{"compound": "VCrC", "space_group": "P3m1", "method": "r2SCAN meta-GGA", "interband ε2 (0.5 eV)": 50, "interband ε2 (0.75 eV)": 40, "interband ε2 (1 eV)": 44, "interband ε2 (1.25 eV)": 41, "interband ε2 (1.5 eV)": 35, "interband ε2 (2 eV)": 32}
{"compound": "ScCoNiSn", "space_group": "F-43m", "method": "r2SCAN meta-GGA", "interband ε2 (3 eV)": 13, "interband ε2 (5 eV)": 9.1}
{"compound": "tetragonal Fe2ThSi2", "space_group": "I4/mmm", "method": "r2SCAN meta-GGA", "interband ε2 (3 eV)": 12, "interband ε2 (5 eV)": 9.3}
{"compound": "orthorhombic NiDyGe2", "space_group": "Immm", "method": "r2SCAN meta-GGA", "interband ε2 (0.5 eV)": 45, "interband ε2 (0.75 eV)": 23, "interband ε2 (1 eV)": 22, "interband ε2 (1.25 eV)": 24, "interband ε2 (1.5 eV)": 23, "interband ε2 (2 eV)": 19}
{"compound": "orthorhombic SnRhAuS3", "space_group": "Cmcm", "method": "r2SCAN meta-GGA", "interband ε2 (3 eV)": 11, "interband ε2 (5 eV)": 7.3}
{"compound": "orthorhombic PtMo3B3", "space_group": "Cmcm", "method": "r2SCAN meta-GGA", "interband ε2 (3 eV)": 19, "interband ε2 (5 eV)": 12}
{"compound": "orthorhombic WNb", "space_group": "Cmmm", "method": "r2SCAN meta-GGA", "interband ε2 (0.5 eV)": 41, "interband ε2 (0.75 eV)": 33, "interband ε2 (1 eV)": 26, "interband ε2 (1.25 eV)": 23, "interband ε2 (1.5 eV)": 24, "interband ε2 (2 eV)": 24}
{"compound": "hexagonal Bi2SnCa2", "space_group": "P63/mmc", "method": "r²SCAN+rVV10", "interband ε2 (3 eV)": 15, "interband ε2 (5 eV)": 5.7}
{"compound": "cubic RuCoCrSi", "space_group": "F-43m", "method": "r2SCAN meta-GGA", "interband ε2 (3 eV)": 27, "interband ε2 (5 eV)": 12}
{"compound": "La4SbP2Se", "space_group": "P2/m", "method": "r²SCAN+rVV10", "interband ε2 (0.5 eV)": 1.4, "interband ε2 (0.75 eV)": 0.60, "interband ε2 (1 eV)": 0.76, "interband ε2 (1.25 eV)": 1.5, "interband ε2 (1.5 eV)": 3.3, "interband ε2 (2 eV)": 6.2}
{"compound": "V8Ru", "space_group": "I4/mmm", "method": "r2SCAN meta-GGA", "interband ε2 (0.5 eV)": 61, "interband ε2 (0.75 eV)": 31, "interband ε2 (1 eV)": 24, "interband ε2 (1.25 eV)": 24, "interband ε2 (1.5 eV)": 25, "interband ε2 (2 eV)": 32}
{"compound": "ZrTiFe2", "space_group": "Fm-3m", "method": "r2SCAN meta-GGA", "interband ε2 (0.5 eV)": 42, "interband ε2 (0.75 eV)": 20, "interband ε2 (1 eV)": 20, "interband ε2 (1.25 eV)": 20, "interband ε2 (1.5 eV)": 19, "interband ε2 (2 eV)": 19}